First-principles data

Task: estimate the r2SCAN result for YRh3H6 in R32.
Answer: ρλ product along the least favorable axis 12.1 ×10⁻¹⁶ Ω m²

Task: estimate the PET-OMat, harmonic, on a structure that the potential relaxed and DFT didn't result for Cu2NiWO5 in P-1.
Answer: wavenumber of the lowest-lying q = 0 optical phonon computed with an ML potential (negative for an unstable mode) 8 cm^-1, highest Γ-point phonon frequency without LO-TO splitting (machine-learning potential) 858 cm^-1, minimum phonon frequency over cell-doubling q-points with a machine-learned interatomic potential (negative values denote imaginary frequencies) -27 cm^-1, largest imaginary phonon frequency from a machine-learning potential (given as negative, 0 if none) -27 cm^-1 and maximum phonon frequency (machine-learning potential) 860 cm^-1

Q: What does r2SCAN with HSE06 band edges give for a substitutional carbon impurity at the oxygen site (CO) in anatase titania in I4_1/amd (remark: further charges may be stable)?
A: The emission FWHM at 300 K for hole capture in charge state -2 is 0.58 eV.

Q: What does r2SCAN give for BiPtGaO6 in P-31c?
A: The orbital-resolved DOS at E_F for Bi 6s (eV⁻¹ per Bi atom) is 0.014, the orbital-resolved DOS at E_F for Bi 6p (eV⁻¹ per Bi atom) is 0.004, the orbital-resolved DOS at E_F for Pt 5d (eV⁻¹ per Pt atom) is 0.36, the orbital-resolved DOS at E_F for Ga 4s (eV⁻¹ per Ga atom) is 0.003, the orbital-resolved DOS at E_F for Ga 4p (eV⁻¹ per Ga atom) is 0.003 and the orbital-resolved DOS at E_F for O 2p (eV⁻¹ per O atom) is 0.14.